At the PET-OMat-S (machine-learned potential) level, VPbAsO₆ (P312) shows a unit cell volume of 120.0 Å³ and a number of atoms in the cell of 9. According to r2SCAN, HgRh₃PdLa (R3m) has a unit cell volume (hexagonal axes) of 325.9 Å³ and a number of atoms in the cell of 18. According to PET-OMAD-S (machine-learned potential), ordered Cd₀.₅Zn₀.₅Se (R3m) has a volume of the conventional unit cell (hexagonal axes, 12 atoms) of 302.3 Å³. At the LDA+U level, USr₂P₂O₁₀ (C2/m) shows a unit-cell volume (30 atoms) of 398.2 Å³. According to r2SCAN, RuK₄O₄ (I4/m) has a conventional cell volume (18 atoms) of 337.9 Å³ and a volume per atom of 18.77 Å³. According to r2SCAN, VTaO₃F₄ (Cc) has a cell volume V (Z = 4) of 550.1 Å³. According to r2SCAN, GaAl₃N₂As₂ (Cmm2) has a unit cell volume of 253.6 Å³ and a number of formula units Z of 2. According to HSEsol, ordered Mg₀.₅Cd₀.₅ZnZr (Imma) has a conventional cell volume (24 atoms) of 456.3 Å³.